derived from the RPA on the spins' coupling (on r2SCAN+U's orbitals) predicts that BaMn2F6 (P-31m, No. 162) (remark: too small to rank the orders) has an absolute difference in energy between parallel spins and the best other order by the RPA of 0.1 meV per magnetic atom.